First-principles data

| compound | symmetry | theory | result |
|---|---|---|---|
| Al5P2AsSb2 | R3m | r2SCAN | unit cell volume (hexagonal axes) 731.3 Å³; number of formula units Z 3 |
| ilmenite-type ZnSnO3 | R-3 | r2SCANh | unit cell volume (hexagonal axes) 339.0 Å³; number of atoms in the cell 30 |
| Pt3 S1 Se4 Te1 | No. 8 | rVV10 | unit cell volume (18 atoms) 399.0 Å³; volume per atom 22.17 Å³ |
| Bi4MgTe7 | P-3m1 | r2SCAN+rVV10 | unit cell volume (Z = 1) 403.0 Å³; volume per atom 33.58 Å³ |